Simulation summary

Au2AgGa (P21/c) was studied in DFT (r2SCAN), where its density of states at the Fermi level equals 0.28 per eV per atom.

Within r2SCAN+rVV10, Na3Np2PaTe6 (C2/m) is found to have a density of states at the Fermi level of 0.45 per eV per atom.

Au3Ge2 (P-1) was studied in DFT (r2SCAN), where its density of states at the Fermi level equals 0.30 per eV per atom.

Within DFT (r2SCAN), Ba3ScHf2O9 (P-3m1) is found to have a density of states at the Fermi level of 0.37 per eV per atom.

Ce2O4PuTe (P4/mmm) was studied in r2SCAN+U, where its density of states at the Fermi level equals 0.35 per eV per atom.

Cu3O4Si (I-42m) was studied in DFT (r2SCAN), where its density of states at the Fermi level equals 0.61 per eV per atom.

C4IrTi6 (Cmcm) was studied in DFT (r2SCAN), where its density of states at the Fermi level equals 0.26 per eV per atom.

In20Ni11Y4 (C2/m) was studied in DFT (r2SCAN), where its density of states at the Fermi level equals 0.38 per eV per atom.

Within DFT (r2SCAN), Ag5AuBa6 (Cmmm) is found to have a density of states at the Fermi level of 0.93 per eV per atom.

Ag2LaPd4 (I4/mmm) was studied in DFT (r2SCAN), where its density of states at the Fermi level equals 0.41 per eV per atom.

Within DFT (r2SCAN), Ga3Hf3Sb3Zr7 (P-62m) is found to have a density of states at the Fermi level of 0.47 per eV per atom.

PTaV (P-62m) was studied in DFT (r2SCAN), where its density of states at the Fermi level equals 0.42 per eV per atom.

Sc2Mg3Al3 (P-6m2) was studied in DFT (r2SCAN), where its density of states at the Fermi level equals 0.57 per eV per atom.

Within r2SCAN+U, BaLa2Mn3O9 (P-3c1) is found to have a density of states at the Fermi level of 0.063 per eV per atom.

Within DFT (r2SCAN), Pt2SiSnSr (P4/nmm) is found to have a density of states at the Fermi level of 0.42 per eV per atom.

Ba5Ca2O15Ta3 (I4/m) was studied in DFT (r2SCAN), where its density of states at the Fermi level equals 0.28 per eV per atom.

Au6BaSb4 (P-6) was studied in DFT (r2SCAN), where its density of states at the Fermi level equals 0.36 per eV per atom.

Within DFT (r2SCAN), Hf6In2Pt (P-62m) is found to have a density of states at the Fermi level of 0.72 per eV per atom.

Au3Sb2 (P-3m1) was studied in DFT (r2SCAN), where its density of states at the Fermi level equals 0.47 per eV per atom.

ScTiN2 (P4/mmm) was studied in DFT (r2SCAN), where its density of states at the Fermi level equals 0.28 per eV per atom.

LaMgScY (F-43m) was studied in DFT (r2SCAN), where its density of states at the Fermi level equals 1.27 per eV per atom.

Within DFT (r2SCAN), Cu6MnPd5 (Immm) is found to have a density of states at the Fermi level of 0.29 per eV per atom.

Mg2NiSi2 (C2/m) was studied in DFT (r2SCAN), where its density of states at the Fermi level equals 0.29 per eV per atom.

AlCaPt2Si (I-4m2) was studied in DFT (r2SCAN), where its density of states at the Fermi level equals 0.41 per eV per atom.

Within DFT (r2SCAN), Ni7Pt5 (Pmmm) is found to have a density of states at the Fermi level of 1.07 per eV per atom.

Within DFT (r2SCAN), B2La3Ni13 (P6/mmm) is found to have a density of states at the Fermi level of 0.47 per eV per atom.

AcCe3La2N6 (C2/m) was studied in DFT (r2SCAN), where its density of states at the Fermi level equals 0.59 per eV per atom.

Rh5Sr8 (Pm-3m) was studied in DFT (r2SCAN), where its density of states at the Fermi level equals 0.84 per eV per atom.

Within DFT (r2SCAN), InLa2Sn9 (P4/mmm) is found to have a density of states at the Fermi level of 0.44 per eV per atom.

Within DFT (r2SCAN), KH2C10O8S4 (P-1) is found to have a density of states at the Fermi level of 0.099 per eV per atom.

Within r2SCAN+U, Sr2CoSnO6 (P4/mmm) is found to have a density of states at the Fermi level of 0.050 per eV per atom.

Within DFT (r2SCAN), Fe6HfSn6 (P6/mmm) is found to have a density of states at the Fermi level of 0.25 per eV per atom.